Calculated properties

- MgCoF4 (space group #109): r2SCAN+U root-mean-square displacement of Mg along one axis at 298 K 0.080 Å, root-mean-square displacement of Co along one axis at 298 K 0.078 Å, root-mean-square displacement of F along one axis at 298 K 0.099 Å